- rhombohedral VPd3Te4 (R3m): r2SCAN+rVV10 nearest neighbours (V–Te) 2.57 Å, nearest neighbours (Pd–Te) 2.61 Å
- orthorhombic KRbAs (Pmma): r2SCAN+rVV10 nearest neighbours (As–As) 2.42 Å, nearest neighbours (K–As) 3.36 Å, nearest neighbours (Rb–As) 3.50 Å
- monoclinic IrY3Ba (P21/m): r2SCAN nearest neighbours (Y–Ir) 2.85 Å, nearest neighbours (Ba–Y) 3.65 Å
- monoclinic C11H11FN2O (P21): r2SCAN+rVV10 nearest neighbours (H–O) 1.00 Å, nearest neighbours (C–H) 1.08 Å, nearest neighbours (C–N) 1.32 Å, nearest neighbours (C–F) 1.36 Å, nearest neighbours (C–C) 1.37 Å
- orthorhombic Ru5Sc2P3 (Cmc21): r2SCAN nearest neighbours (Ru–P) 2.27 Å, nearest neighbours (Sc–P) 2.60 Å, nearest neighbours (Sc–Ru) 2.74 Å
- Sc4Ir2PtZn (R-3m): r2SCAN nearest neighbours (Sc–Ir) 2.80 Å, nearest neighbours (Sc–Pt) 2.81 Å, nearest neighbours (Sc–Zn) 2.82 Å
- CsCeSiS4 (Pnma): r2SCAN+rVV10 nearest neighbours (Si–S) 2.10 Å, nearest neighbours (Ce–S) 2.86 Å, nearest neighbours (Cs–S) 3.48 Å
- Li2BeI4 (I-42m): r2SCAN+rVV10 nearest neighbours (Be–I) 2.43 Å, nearest neighbours (Li–I) 2.74 Å
- Ti4Sn2CP (P-3m1): r2SCAN nearest neighbours (Ti–C) 2.18 Å, nearest neighbours (Ti–P) 2.37 Å, nearest neighbours (Ti–Sn) 2.92 Å
- rhombohedral Sn2AuP (R-3m): r2SCAN nearest neighbours (Sn–P) 2.77 Å, nearest neighbours (Au–Sn) 2.86 Å
- cubic Sn3Sb4 (P-43m): r2SCAN+rVV10 nearest neighbours (Sn–Sb) 2.85 Å
- rhombohedral Zn8NbZr2Sc (R3m): r2SCAN nearest neighbours (Zn–Zn) 2.56 Å, nearest neighbours (Zr–Zn) 2.95 Å, nearest neighbours (Nb–Zn) 2.97 Å, nearest neighbours (Sc–Zn) 3.02 Å
- rhombohedral NaK4F6 (R-3c): r2SCAN nearest neighbours (Na–F) 2.26 Å, nearest neighbours (K–F) 2.61 Å
- cubic MnFe2Ge (Fm-3m): r2SCAN nearest neighbours (Fe–Ge) 2.51 Å, nearest neighbours (Fe–Mn) 2.51 Å
- tetragonal CuCa2O2Br2 (I4/mmm): r2SCAN+U+rVV10 nearest neighbours (Cu–O) 1.93 Å, nearest neighbours (Ca–O) 2.47 Å, nearest neighbours (Cu–Br) 2.94 Å
- monoclinic La6SiSb2Se3 (C2/m): r2SCAN+rVV10 nearest neighbours (La–Si) 3.04 Å, nearest neighbours (La–Se) 3.08 Å, nearest neighbours (La–Sb) 3.17 Å
- orthorhombic ZnCeRbS3 (Cmcm): r2SCAN+rVV10 nearest neighbours (Zn–S) 2.30 Å, nearest neighbours (Ce–S) 2.84 Å, nearest neighbours (Rb–S) 3.36 Å
- orthorhombic Cu2LaCaGe4 (Amm2): r2SCAN nearest neighbours (Cu–Ge) 2.37 Å, nearest neighbours (Ca–Ge) 3.21 Å, nearest neighbours (La–Ge) 3.22 Å
- tetragonal ordered Mg0.25Cd0.5Zn0.25Te (I-4): r2SCAN+rVV10 nearest neighbours (Zn–Te) 2.64 Å, nearest neighbours (Mg–Te) 2.77 Å, nearest neighbours (Cd–Te) 2.82 Å
- monoclinic Ti4CON2 (P2/m): r2SCAN nearest neighbours (Ti–N) 2.06 Å, nearest neighbours (Ti–C) 2.12 Å, nearest neighbours (Ti–O) 2.20 Å
- monoclinic Tm2K3SbTe6 (C2/m): r2SCAN+rVV10 nearest neighbours (Tm–Te) 3.06 Å, nearest neighbours (Sb–Te) 3.08 Å, nearest neighbours (K–Te) 3.47 Å
- SrAlF5 (P21/c): r2SCAN nearest neighbours (Al–F) 1.77 Å, nearest neighbours (Sr–F) 2.49 Å
- hexagonal RhMnAs (P-62m): r2SCAN nearest neighbours (Rh–As) 2.46 Å, nearest neighbours (Mn–As) 2.66 Å
- Zr2CoGe2 (C2/m): r2SCAN nearest neighbours (Co–Ge) 2.30 Å, nearest neighbours (Zr–Ge) 2.74 Å
- La5Ag5Zn2 (C2/m): r2SCAN nearest neighbours (Ag–Zn) 2.65 Å, nearest neighbours (Ag–Ag) 3.03 Å, nearest neighbours (La–Ag) 3.15 Å, nearest neighbours (La–Zn) 3.20 Å
- W3Ni2N (P4132): r2SCAN nearest neighbours (W–N) 2.08 Å, nearest neighbours (Ni–Ni) 2.47 Å
- tetragonal Al4ZnPt3Sr2 (P-4m2): r2SCAN nearest neighbours (Pt–Al) 2.55 Å, nearest neighbours (Zn–Al) 2.55 Å, nearest neighbours (Sr–Al) 3.33 Å
- tetragonal Pd14VTi (P4/mmm): r2SCAN nearest neighbours (Pd–Pd) 2.71 Å, nearest neighbours (Ti–Pd) 2.71 Å, nearest neighbours (V–Pd) 2.71 Å
- NiAu6 (C2/m): r2SCAN nearest neighbours (Ni–Au) 2.74 Å, nearest neighbours (Au–Au) 2.75 Å
- NTe2O7 (Pnma): r2SCAN+rVV10 nearest neighbours (N–O) 1.23 Å, nearest neighbours (Te–O) 1.90 Å
- DyNiSb (F-43m): r2SCAN nearest neighbours (Dy–Ni) 2.73 Å, nearest neighbours (Ni–Sb) 2.73 Å
- orthorhombic NpAc2BaN5 (Immm): r2SCAN nearest neighbours (Np–N) 2.12 Å, nearest neighbours (Ac–N) 2.59 Å, nearest neighbours (Ba–N) 3.18 Å